Calculated properties

TmCrTeO6 in P-31c by r²SCAN+U -> shear elastic modulus 87.7 GPa, modulus of elasticity in tension 225 GPa, Poisson's ratio 0.28, calculated density 6.87 g/cm3, bulk modulus B 166 GPa, elastic anisotropy (universal index) 0.42